First-principles data

* monoclinic NbCd8Zn7Si16P32 in #5: r2SCAN meta-GGA formation energy -0.30 eV per atom
* monoclinic KMgAsSe3 in #11: r2SCAN+rVV10 formation energy -0.90 eV per atom
* sillimanite (Al2SiO5), P-on-Si substitution: r2SCAN with HSE06 band edges ZPL energy for hole capture by the 0 charge state 5.36 eV, lattice relaxation energy for hole capture by the 0 charge state 3.49 eV, average vibrational quantum for hole capture by a center of charge 0 60 meV, lower bound to the Huang-Rhys S factor for hole capture at a centre in charge state 0 57.8, classical hole capture barrier (q = 0) 0.25 eV, PL peak position for radiative hole capture by the 0 charge state 1.88 eV
* rhombohedral CrTi4Se8 in #166: r2SCAN with spin–orbit coupling anisotropy constant K -0.21 MJ/m³, MCA energy -0.075 meV per magnetic atom, spin magnetization 0.23 T
* triclinic K4AuI2Cl in #2: HSE06 hybrid DFT volume per atom 41.1 Å^3/atom
* YScPt2Ga4 in Amm2: r2SCAN meta-GGA ħω_p (intraband, unscreened) 4.26 eV, lowest of the three principal unscreened plasma energies 3.65 eV, lowest volume plasmon energy E_p 14.47 eV, solar absorptance at zero transmittance 44 %, luminous transmittance of a 10 nm thick film 23 %, width of the photon-energy range with hyperbolic dispersion 0.00 eV
* monoclinic GaSbO4 in #12: optB88-vdW (remark: doubtful) hole eff. mass (directional harmonic avg.) 5.976 m_e
* eulytite-type Bi4Ge3O12(110) on top of cubic CdS(110): r2SCAN+rVV10 shortest nearest-neighbor distance across the interface 2.20 Å
* orthorhombic AlO in #44, -3% (010) biaxial strain: DFT (PBEsol) (remark: doubtful) electron effective mass 0.51 m_e
* orthorhombic Y2Si3 in #44: r2SCAN meta-GGA C11 169 GPa, C12 69.5 GPa, C13 50.5 GPa, C22 127 GPa, C23 30.9 GPa, C33 157 GPa
* orthorhombic Ta4VB6 in #65: r2SCAN meta-GGA spin contribution to the total magnetic moment with SOC 0.08 μB per formula unit
* cubic FeAl2S4 in #227: r2SCAN meta-GGA largest local spin moment inside an integration sphere 3.27 μ_B
* CdCN2 in I-42d, on the lattice of ZnCN2: DFT (PBEsol) (remark: doubtful: a control may not isolate what it is meant to, or may not be quite as described) mean high-frequency relative permittivity 4.311
* RhIr4 in R-3m: r2SCAN meta-GGA nearest-neighbour spacing d(Ir–Ir) 2.71 Å, closest Rh–Ir contact distance 2.71 Å
* orthorhombic KAgCO3 in #73: r2SCAN meta-GGA electron polaron coupling constant α 4.30, binding energy of the electron polaron 169 meV, electron polaron effective mass 6.3 m_e, hole polaron coupling constant (Froehlich alpha) 5.69, averaged LO-phonon energy E_LO 37 meV
* orthorhombic RbGeB3O7 in #33: r2SCAN meta-GGA (remark: signs depend on the cell's orientation) piezoelectric coefficient d15 6.1 pC/N, piezoelectric coefficient d24 3.2 pC/N, piezoelectric coefficient d31 0.1 pC/N, piezoelectric coefficient d32 2.9 pC/N, piezoelectric coefficient d33 -1.5 pC/N
* orthorhombic BaTiO3, H interstitial: r2SCAN with HSE06 band edges (remark: further charges may be stable; By its imaginary polar vibration the perfect crystal would distort at 0 K, and these numbers are for the undistorted form) transition level ε(+1/0) measured from the VBM 3.50 eV
* monoclinic BaNi(PO4)2 in #12: r2SCAN+U Bader partial charge averaged over Ba sites 1.72 e, Bader partial charge averaged over Ni sites 1.70 e, Bader partial charge averaged over P sites 3.86 e, Bader partial charge averaged over O sites -1.39 e
* ScHf2TaC4 in P2/m: PET-OMAD-S (machine-learned potential) G_H 168.7 GPa, VRH-averaged elastic modulus E 408.2 GPa, Poisson's ratio ν_H in the Hill approximation 0.210, speed of sound (longitudinal, polycrystalline) 6.437 km/s, polycrystalline transverse sound velocity 3.901 km/s, Debye temperature (elastic) 563.6 K
* Pd2NiAl in I4/mmm: r2SCAN meta-GGA Drude plasma frequency 3.88 eV, √⟨v_F²⟩ 3.28 ×10⁵ m/s, electrical resistivity times electron MFP 13.3 ×10⁻¹⁶ Ω m², min. plasma freq. 3.57 eV, maximum plasma energy ħω_p 4.43 eV, ρλ product along the best axis 11.1 ×10⁻¹⁶ Ω m²
* tetragonal Ni5B2P in #140: r2SCAN meta-GGA mean Bader atomic volume of nickel 9.4 Å3, mean Bader atomic volume of boron 7.1 Å3, mean Bader atomic volume of phosphorus 12.4 Å3
* hexagonal W3SnSe8 in #187: rev-vdW-DF2 N(E) within ~0.4 eV of E_F 0.215 states/eV per atom
* monoclinic Zr2VSe6 in #12: PBEsol+DMFT largest long-lived d-shell local moment in the paramagnetic state 1.246 μ_B, instantaneous d-shell moment (maximum over sites) 2.037 μ_B, quasiparticle mass renormalization 2.035
* Cs4Cu2Cd5S8 in Pban: r2SCAN meta-GGA modulus of rigidity (G) 11 GPa, Young's modulus 29 GPa
* monoclinic LaY7O12 in #15, Sm-on-La substitution, at the chemical potential limit most favorable to the defect: r2SCAN with HSE06 band edges midgap formation energy -0.08 eV
* tetragonal Zr3GeO8(001)/orthorhombic GeAsSe(001) heterostructure: r2SCAN+rVV10 with HSE06 band edges VBM of Zr3GeO8 relative to GeAsSe -1.86 eV, CBM of Zr3GeO8 relative to GeAsSe 1.57 eV
* cubic ZrCoNi4 in #216, at a pressure of 2.5 GPa: r2SCAN meta-GGA (remark: without LO-TO splitting) highest optical phonon frequency at Γ 403 1/cm
* CsCl-type RhIn in #221, -0.8% (110) biaxial strain: HISS minimum optical phonon frequency ω_min at the Γ point (imaginary modes negative) 176.7 1/cm
* monoclinic Au4ZnIn in #11: r2SCAN meta-GGA absorption cross section per unit volume of a small sphere in water from 400 to 700 nm 18 μm²/μm³, absorption cross section per unit volume of a small sphere in water from 700 to 1350 nm 2.5 μm²/μm³
* FeNi6Zn5 in Cmmm: r2SCAN meta-GGA per-atom electron population of the occupied Fe(3d) states 6.6, iron 3d band centre (filled states only, Fermi level at zero) -3.56 eV, per-atom electron population of the occupied Ni(3d) states 9.0, nickel 3d band centre (filled states only, Fermi level at zero) -1.90 eV, per-atom electron population of the occupied Zn(3d) states 10, zinc 3d band centre (filled states only, Fermi level at zero) -7.46 eV
* Sr2AuZnN in P21/m: r2SCAN meta-GGA Bader partial charge averaged over Sr sites 1.41 e, Bader partial charge averaged over Au sites -1.31 e, Bader partial charge averaged over Zn sites 0.27 e, Bader partial charge averaged over N sites -1.79 e
* monoclinic Li3SbO4 in #13: r2SCAN meta-GGA closest Sb–O contact distance 1.93 Å, closest Li–O contact distance 2.03 Å